Calculated properties

SnVSSe3 [Cm, no. 8] / rVV10 (remark: doubtful: it relaxed to a cell whose proportions differ from the given one's by over 8%) / unit cell volume (12 atoms): 281.9 Å³ / volume per atom: 23.49 Å³
Sn2NiLi2 [I4_1/amd, no. 141] / r2SCAN meta-GGA / unit cell volume (Z = 4): 359.2 Å³
Bi2La4Te [P4/mmm, no. 123] / r2SCAN+rVV10 / unit cell volume (7 atoms): 272.7 Å³
dimanganese phosphide (Mn2P) [P-62m, no. 189] / DFT (PBEsol) / unit cell volume: 100.1 Å³ / number of atoms in the cell: 9 / volume per atom: 11.12 Å³
cubic Laves phase Cr2Hf / r2SCAN+rVV10 / unit cell volume: 348.2 Å³ / number of atoms in the cell: 24
AgGeH2SI3 [Cc, no. 9] / HSE06 hybrid DFT / unit cell volume: 1032 Å³ / number of atoms in the cell: 32
GaLuCsF7 [Amm2, no. 38] / DFT (PBEsol) / unit cell volume (20 atoms): 299.0 Å³
rorisite (CaFCl) [P4/nmm] / PET-OMat-S (machine-learned potential) / unit cell volume (6 atoms): 106.0 Å³
Al4GaAs5 [R3m, no. 160] / PET-OMat-S (machine-learned potential) / unit cell volume (hexagonal axes): 708.0 Å³ / number of formula units Z: 3 / volume per atom: 23.60 Å³
VSe2H [R3m, no. 160] / rVV10 / unit cell volume (hexagonal axes): 187.3 Å³ / number of atoms in the cell: 12 / volume per atom: 15.61 Å³
Mg5CaP4 [P-3m1, no. 164] / DFT (PBEsol) / unit cell volume: 201.7 Å³ / number of formula units Z: 1
MnLiCsTe2 [I-4m2, no. 119] / DFT (PBEsol) (remark: not the ground state) / unit cell volume (Z = 2): 309.7 Å³